CePtSn [Pnma, #62] | r²SCAN | Fermi-level density of states g(E_F) in the presence of SOC: 0.85 per eV per atom
HfCuAs2 [P4/nmm] | r²SCAN | Fermi-level density of states g(E_F) in the presence of SOC: 0.36 per eV per atom